{"formula": "quartz-type BPO₄", "sg": "P3₁21, trigonal", "xc": "r²SCAN", "fraction of the full-spectrum IR intensity in the strongest line between 770 and 1250 cm⁻¹ [%]": 27, "integrated intensity of the strongest infrared band in the 770–1250 cm⁻¹ region [km/mol per formula unit]": 1743, "volume-normalized sum of IR mode intensities from 770 to 1250 cm⁻¹ [km/mol per Å³]": 89.40}